Simulation summary

Task: estimate the r2SCAN+rVV10 result for K2S(111) [Fm-3m] covered by ThTe(111) [Pm-3m] (remark: this method failed a lab check: work of separation).
Answer: work of separation (WoS) 0.994 J/m^2

Q: What does GGA-PBEsol give for hexagonal Pr23Os7Tl4 (P63mc, #186) (remark: 4f levels left out)?
A: The calculated band gap is 0.0 eV.

Q: What does Meep, on r2SCAN give for cubic Gd3Ni6Si2 (Im-3m, #229)?
A: The wire grid polarizer contrast ratio at 365 nm is 26.8 dB and the TM transmittance of the wire-grid polarizer at 365 nm is 66 %.

Task: estimate the SevenNet-0 (machine-learned potential) result for orthorhombic SrSc2O4 (Ama2, #40).
Answer: atomic volume 18 Å^3/atom

Q: What does r²SCAN give for cubic Y6Ni13Al4 (Im-3m, #229)?
A: The formation energy from the elements is -0.5 eV/atom.

Task: estimate the r²SCAN result for a (010)-oriented surface of monoclinic Na3(HSO4)(SO4) (P21/c, #14) (terminated by half a plane of Na, with O beneath).
Answer: mean specific surface energy 0.39 J/m^2, E_SS − E_V (filled surface states) 0.14 eV and half the trace of the mean surface stress tensor (tensile positive) -0.2 N/m

Task: estimate the r2SCAN+rVV10 with HSE06 band edges result for a bilayer with Ca(OH)2 on top of GeS (remark: this method failed a lab check: barrier for holes).
Answer: valence band discontinuity ΔE_v (positive if higher in GeS) 0.759 eV

Task: estimate the r²SCAN result for a (100)-oriented surface of tetragonal Nb2IrSi2 (P4/mbm, #127) (t_film = 12.2 Å).
Answer: nearest-neighbor distance averaged over all atoms 2.486 Å, vertical distance between the film's topmost and bottommost nuclei 11.22 Å and minimum distance between any two atoms 2.334 Å